With r²SCAN+U, we obtain for CoCu₂YSr₂O₇ (Fmmm) an average Bader charge of Sr of 1.61 e, an average Bader charge of Y of 2.24 e, an average Bader charge of Cu of 1.10 e, an average Bader charge of Co of 1.54 e and an average Bader charge of O of -1.32 e.